When CuPdP2O7 (space group C2/c, monoclinic) is calculated with DFT-r2SCAN, the vibrational contribution to the entropy at 50 K is 14 J/(mol K), the vibrational contribution to the entropy at 100 K is 50 J/(mol K), the vibrational contribution to the entropy at 200 K is 121 J/(mol K), the vibrational contribution to the entropy at 298 K is 185 J/(mol K), the vibrational contribution to the entropy at 600 K is 331 J/(mol K) and the vibrational contribution to the entropy at 1000 K is 459 J/(mol K).

We ran DFT-r2SCAN on YZr (space group Pbcm, orthorhombic) and found that its energy above the hull (EAH) is 64 meV/atom, its E_coh per atom is 4.84 eV per atom, its DOS at EF is 0.89 per eV per atom, its bare electronic specific heat coefficient γ is 4.20 mJ/(mol K²) and its mass density is 5.25 g/cm^3.

We ran DFT-r2SCAN on SrScZn2 (space group P4/mmm) and found that its energy above the hull (EAH) is 75 meV/atom, its E_coh per atom is 2.44 eV per atom, its DOS at EF is 0.73 per eV per atom, its bare electronic specific heat coefficient γ is 6.84 mJ/(mol K²) and its mass density is 4.74 g/cm^3.

We ran DFT-r2SCAN on Zr2V3Ru (space group P63/mmc, hexagonal) and found that its energy above the hull (EAH) is 11 meV/atom, its E_coh per atom is 5.55 eV per atom, its DOS at EF is 0.74 per eV per atom, its bare electronic specific heat coefficient γ is 10.44 mJ/(mol K²) and its mass density is 7.32 g/cm^3.

When VZnGa2 (space group I-4m2, tetragonal) is calculated with PBEsol+DMFT, the Sommerfeld coefficient γ is 6.460 mJ/(mol K²).

We ran DFT-r2SCAN on Ba4AgCuO6 (space group Cmcm) and found that its CV at 50 K is 77 J/(mol K), its CV at 100 K is 155 J/(mol K), its CV at 200 K is 232 J/(mol K), its CV at 298 K is 262 J/(mol K), its CV at 600 K is 289 J/(mol K) and its CV at 1000 K is 295 J/(mol K).

We ran DFT-r2SCAN on Y2NbRh5Ga2 (space group P4/mbm) and found that its energy above the hull (EAH) is 22 meV/atom, its E_coh per atom is 5.55 eV per atom, its DOS at EF is 0.37 per eV per atom, its bare electronic specific heat coefficient γ is 8.8 mJ/(mol K²) and its mass density is 9.10 g/cm^3.

Experiment gives Ag3PO4 (cubic, P-43n) a standard entropy of 258 J/(mol K) (298 K). When Ag3PO4 (space group R3c) is calculated with DFT-r2SCAN, the vibrational contribution to the entropy at 50 K is 48.0 J/(mol K), the vibrational contribution to the entropy at 100 K is 104.0 J/(mol K), the vibrational contribution to the entropy at 200 K is 183.2 J/(mol K), the vibrational contribution to the entropy at 298 K is 240.8 J/(mol K), the vibrational contribution to the entropy at 600 K is 359.2 J/(mol K) and the vibrational contribution to the entropy at 1000 K is 455.2 J/(mol K).

When Ti4In5AgAl6 (space group Fmmm) is calculated with PBEsol+DMFT, the Sommerfeld coefficient γ is 21.20 mJ/(mol K²).

When TiRh2Co (space group C2/m, monoclinic) is calculated with PBEsol+DMFT, the Sommerfeld coefficient γ is 14.300 mJ/(mol K²).

We ran r2SCAN+U on AgNiIrF6 (space group P-31c) and found that its CV at 50 K is 48.6 J/(mol K), its CV at 100 K is 98.1 J/(mol K), its CV at 200 K is 161.1 J/(mol K), its CV at 298 K is 189.9 J/(mol K), its CV at 600 K is 214.2 J/(mol K) and its CV at 1000 K is 220.5 J/(mol K).

When ThPu2I6 (space group R3m) is calculated with r2SCAN+rVV10, the energy above the hull (EAH) is 41 meV/atom, the E_coh per atom is 3.80 eV per atom, the DOS at EF is 0.27 per eV per atom, the bare electronic specific heat coefficient γ is 5.76 mJ/(mol K²), the mass density is 7.26 g/cm^3 and the formation enthalpy with spin-orbit coupling is -1.259 eV per atom.

When MnNi3Al4 (space group P4/mmm, tetragonal) is calculated with DFT-r2SCAN, the energy above the hull (EAH) is 7 meV/atom, the E_coh per atom is 4.53 eV per atom, the DOS at EF is 0.43 per eV per atom, the bare electronic specific heat coefficient γ is 8.08 mJ/(mol K²) and the mass density is 5.75 g/cm^3.

When SrMg5Sb4 (space group P-3m1, trigonal) is calculated with PET-OMAD-S (machine-learned potential), the lowest zone-center optical phonon frequency (negative if imaginary) is 45.91 cm⁻¹, the average linear thermal expansion coefficient at room temperature is 19.35 ppm/°C, the mean Gruneisen parameter ⟨γ⟩ (300 K) is 1.652, the Cp (300 K) is 244.3 J/(mol K) and the third-law entropy at 298.15 K is 386.9 J/(mol K).

We ran DFT-r2SCAN on V6GaSb (space group Pm-3, cubic) and found that its energy above the hull (EAH) is 47 meV/atom, its E_coh per atom is 4.41 eV per atom, its DOS at EF is 1.24 per eV per atom, its bare electronic specific heat coefficient γ is 23.36 mJ/(mol K²), its mass density is 7.26 g/cm^3 and its formation enthalpy with spin-orbit coupling is -0.230 eV per atom.

We ran PBEsol+DMFT on PtNiSi (space group F-43m, cubic) and found that its Sommerfeld coefficient γ is 4.527 mJ/(mol K²).

We ran r2SCAN+rVV10 on CuNi2Te3 (space group P21/m) and found that its energy above the hull (EAH) is 75 meV/atom, its E_coh per atom is 3.70 eV per atom, its DOS at EF is 0.53 per eV per atom, its bare electronic specific heat coefficient γ is 7.44 mJ/(mol K²), its mass density is 7.38 g/cm^3 and its formation enthalpy with spin-orbit coupling is -0.116 eV per atom.

We ran DFT-r2SCAN on Ba3Sc2O5Se (space group P4/mmm, tetragonal) and found that its CV at 50 K is 66 J/(mol K), its CV at 100 K is 133 J/(mol K), its CV at 200 K is 206 J/(mol K), its CV at 298 K is 235 J/(mol K), its CV at 600 K is 263 J/(mol K) and its CV at 1000 K is 271 J/(mol K).

We ran r2SCAN, harmonic on La5Se4I (space group R-3m) and found that its r²SCAN-calculated S_vib at 298 K is 430 J/(mol K), its max. phonon frequency at q = 0 (r2SCAN, without NAC) is 184 cm⁻¹, its r²SCAN minimum phonon frequency (negative if imaginary, otherwise set to 0) is 0 cm⁻¹, its r2SCAN frequency of the lowest optical mode at Γ (negative values denote imaginary frequencies) is 45 cm⁻¹, its phonon DOS centroid (r2SCAN) is 114 cm⁻¹ and its DFT-r2SCAN zero point energy is 21.2 meV/atom.

We ran PBEsol+DMFT on ZrRuSi (space group Pnma, orthorhombic) and found that its Sommerfeld coefficient γ is 2.931 mJ/(mol K²).

We ran DFT-r2SCAN on LaRh6GeSi3 (space group P-6m2, hexagonal) and found that its energy above the hull (EAH) is 42 meV/atom, its E_coh per atom is 5.88 eV per atom, its DOS at EF is 0.32 per eV per atom, its bare electronic specific heat coefficient γ is 8.4 mJ/(mol K²) and its mass density is 9.17 g/cm^3.

We ran DFT-r2SCAN on B19 TiPd (space group Pmma) and found that its energy above the hull (EAH) is 6 meV/atom, its E_coh per atom is 4.94 eV per atom, its DOS at EF is 0.92 per eV per atom, its bare electronic specific heat coefficient γ is 4.32 mJ/(mol K²) and its mass density is 8.25 g/cm^3.

When Cu3Co4O12 (space group Im-3, cubic) is calculated with r2SCAN+U, the DOS at EF is 0.57 per eV per atom, the bare electronic specific heat coefficient γ is 25.5 mJ/(mol K²) and the mass density is 5.97 g/cm^3.

We ran DFT-r2SCAN on Sr2Rh3Ir2B4 (space group Fmmm, orthorhombic) and found that its energy above the hull (EAH) is 0.0 meV/atom, its E_coh per atom is 6.02 eV per atom, its DOS at EF is 0.34 per eV per atom, its bare electronic specific heat coefficient γ is 8.9 mJ/(mol K²), its mass density is 9.59 g/cm^3 and its formation enthalpy with spin-orbit coupling is -0.654 eV per atom.

We ran r2SCAN+rVV10 on La10Sb3Te3 (space group P-62m, hexagonal) and found that its energy above the hull (EAH) is 31 meV/atom, its E_coh per atom is 4.91 eV per atom, its DOS at EF is 0.70 per eV per atom, its bare electronic specific heat coefficient γ is 26.4 mJ/(mol K²), its mass density is 6.87 g/cm^3 and its formation enthalpy with spin-orbit coupling is -1.274 eV per atom.

When Sr2PdAu3As4 (space group P-4m2, tetragonal) is calculated with DFT-r2SCAN, the energy above the hull (EAH) is 127 meV/atom, the E_coh per atom is 3.56 eV per atom, the DOS at EF is 0.37 per eV per atom, the bare electronic specific heat coefficient γ is 8.8 mJ/(mol K²), the mass density is 8.99 g/cm^3 and the formation enthalpy with spin-orbit coupling is -0.623 eV per atom.

We ran r2SCAN+rVV10 on MgInSn2Se5 (space group Cmc21, orthorhombic) and found that its energy above the hull (EAH) is 105 meV/atom, its E_coh per atom is 3.42 eV per atom, its DOS at EF is 0.17 per eV per atom, its bare electronic specific heat coefficient γ is 3.60 mJ/(mol K²), its mass density is 5.37 g/cm^3 and its formation enthalpy with spin-orbit coupling is -0.645 eV per atom.

We ran DFT-r2SCAN on Zr2InN (space group R-3m, rhombohedral) and found that its lowest zone-center optical phonon frequency (negative if imaginary) is 89.27 cm⁻¹, its average linear thermal expansion coefficient at room temperature is 8.528 ppm/°C, its mean Gruneisen parameter ⟨γ⟩ (300 K) is 1.694, its Cp (300 K) is 90.12 J/(mol K) and its third-law entropy at 298.15 K is 113.68 J/(mol K).

When CoPd5P (space group P4/mmm, tetragonal) is calculated with DFT-r2SCAN, the energy above the hull (EAH) is 16 meV/atom, the E_coh per atom is 4.39 eV per atom, the DOS at EF is 0.28 per eV per atom, the bare electronic specific heat coefficient γ is 4.62 mJ/(mol K²) and the mass density is 10.09 g/cm^3.

We ran PBEsol+DMFT on Ta2TiV2N5 (space group P3m1) and found that its Sommerfeld coefficient γ is 8.15 mJ/(mol K²).

When Zr12PdZn3 (space group P4/mmm, tetragonal) is calculated with DFT-r2SCAN, the energy above the hull (EAH) is 82 meV/atom, the E_coh per atom is 4.93 eV per atom, the DOS at EF is 0.95 per eV per atom, the bare electronic specific heat coefficient γ is 35.8 mJ/(mol K²) and the mass density is 7.09 g/cm^3.

We ran r2SCAN+rVV10 on Ag2MgInTe4 (space group I-4) and found that its energy above the hull (EAH) is 77 meV/atom, its E_coh per atom is 2.97 eV per atom, its DOS at EF is 0.59 per eV per atom, its bare electronic specific heat coefficient γ is 11.12 mJ/(mol K²), its mass density is 5.50 g/cm^3 and its formation enthalpy with spin-orbit coupling is -0.365 eV per atom.